{"compound": "PPtSr", "space_group": "P6̄m2", "method": "PBEsol", "volume of the unit cell (Z = 1) [Å³]": 64.49, "volume per atom [Å³]": 21.50}
{"compound": "AuBiLi₂", "space_group": "F4̄3m", "method": "r²SCAN+rVV10", "volume of the unit cell [Å³]": 302.6, "number of atoms in the cell": 16, "volume per atom [Å³]": 18.91}
{"compound": "CGe₄Si", "space_group": "P3m1", "method": "SG4", "volume of the unit cell (6 atoms) [Å³]": 108.9}
{"compound": "BaRh₂Zn", "space_group": "R3m", "method": "r²SCAN", "volume of the unit cell (hexagonal axes, Z = 3) [Å³]": 279.2}
{"compound": "Ru₃Si₂Zn", "space_group": "P4/mmm", "method": "PET-MAD-S 1.6 (machine-learned potential)", "volume of the unit cell (6 atoms) [Å³]": 75.95}
{"compound": "Cs2MgGeCl6", "space_group": "Fm-3m", "method": "r²SCAN+rVV10", "volume of the unit cell [Å³]": 1094, "number of atoms in the cell": 40, "volume per atom [Å³]": 27.34}
{"compound": "RhW₃", "space_group": "Pm3̄n", "method": "r²SCAN", "volume of the unit cell (Z = 2) [Å³]": 123.4}
{"compound": "CaClSeTl", "space_group": "R3m", "method": "r²SCAN+rVV10", "volume of the unit cell (hexagonal axes) [Å³]": 351.0, "number of atoms in the cell": 12}
{"compound": "AlGa₂InO₆", "space_group": "R3", "method": "PBEsol", "volume of the unit cell (hexagonal axes) [Å³]": 302.4, "number of atoms in the cell": 30, "volume per atom [Å³]": 10.08}
{"compound": "Be", "space_group": "P6₃/mmc", "method": "PBEsol", "volume of the unit cell (2 atoms) [Å³]": 15.72, "volume per atom [Å³]": 7.860}
{"compound": "V₄C₃H₂", "space_group": "R3̄m", "method": "r²SCAN", "volume of the unit cell (hexagonal axes) [Å³]": 216.5, "number of formula units Z": 3}
{"compound": "MgTaCu2", "space_group": "P4/mmm", "method": "mBEEF", "volume of the unit cell (Z = 1) [Å³]": 58.62}
{"compound": "GaZn₃", "space_group": "Immm", "method": "PBE", "volume of the unit cell [Å³]": 132.3, "number of atoms in the cell": 8, "volume per atom [Å³]": 16.54}
{"compound": "Ag5Se2Cl", "space_group": "C2/m", "method": "PBEsol", "remark": "doubtful: it relaxed to a cell whose proportions differ from the given one's by over 8%", "volume of the unit cell (Z = 2) [Å³]": 322.2}
{"compound": "CaMn₇O₁₂", "space_group": "Im3̄", "method": "r²SCAN+U", "volume of the unit cell (Z = 2) [Å³]": 403.2, "volume per atom [Å³]": 10.08}
{"compound": "Ge₂Ti", "space_group": "I4/mmm", "method": "PET-OMat-S (machine-learned potential)", "volume of the unit cell [Å³]": 98.66, "number of formula units Z": 2, "volume per atom [Å³]": 16.44}
{"compound": "BaHf₃O₉Sr₂", "space_group": "P4/mmm", "method": "PBEsol", "volume of the unit cell [Å³]": 208.7, "number of formula units Z": 1}
{"compound": "MnGeO3", "space_group": "R32", "method": "SevenNet-l3i5 (machine-learned potential)", "remark": "not the ground state", "volume of the unit cell (hexagonal axes) [Å³]": 325.1, "number of atoms in the cell": 30}
{"compound": "CHf₄O₃", "space_group": "Pmmm", "method": "PBE", "volume of the unit cell [Å³]": 96.46, "number of atoms in the cell": 8}
{"compound": "HfIr₃WZr", "space_group": "R3m", "method": "r²SCAN", "volume of the unit cell (hexagonal axes) [Å³]": 306.8, "number of formula units Z": 3}
{"compound": "ClI₃Rb₄", "space_group": "Pm3̄m", "method": "PBE+D3", "volume of the unit cell [Å³]": 392.1, "number of formula units Z": 1}
{"compound": "MnNaO₄P", "space_group": "Cmcm", "method": "r²SCAN+U", "volume of the unit cell [Å³]": 318.9, "number of formula units Z": 4}
{"compound": "Cd₂SeTe₃Zn₂", "space_group": "Amm2", "method": "HSE06", "volume of the unit cell [Å³]": 487.5, "number of formula units Z": 2}
{"compound": "CdPb₂Se₃", "space_group": "P3̄m1", "method": "PBE", "volume of the unit cell [Å³]": 166.7, "number of atoms in the cell": 6}
{"compound": "Ti2Ni2Sb", "space_group": "P4/mbm", "method": "r²SCAN", "volume of the unit cell [Å³]": 148.8, "number of atoms in the cell": 10}
{"compound": "CaLaIn2", "space_group": "I4/mmm", "method": "PBEsol", "volume of the unit cell [Å³]": 455.0, "number of atoms in the cell": 16}
{"compound": "CH₃N₃O₂S", "space_group": "P1̄", "method": "rVV10", "volume of the unit cell [Å³]": 223.3, "number of formula units Z": 2, "volume per atom [Å³]": 11.17}
{"compound": "BaS₄Sr₃", "space_group": "Pm3̄m", "method": "r²SCAN", "volume of the unit cell [Å³]": 233.7, "number of atoms in the cell": 8}
{"compound": "Hf₃LaO₁₄Y₃Zr", "space_group": "R3̄m", "method": "SevenNet-0 (machine-learned potential)", "volume of the unit cell (hexagonal axes, Z = 3) [Å³]": 897.7}
{"compound": "GaN₂Sc", "space_group": "R3̄m", "method": "PET-OMAD-S+D3(BJ) (machine-learned potential)", "volume of the unit cell (hexagonal axes) [Å³]": 120.6, "number of atoms in the cell": 12}
{"compound": "shandite-type In₂Ni₃Se₂", "method": "r²SCAN", "volume of the unit cell (hexagonal axes) [Å³]": 360.0, "number of atoms in the cell": 21, "volume per atom [Å³]": 17.14}
{"compound": "Ba₂La₂O₅", "space_group": "Pnma", "method": "r²SCAN+rVV10", "volume of the unit cell [Å³]": 734.4, "number of formula units Z": 4}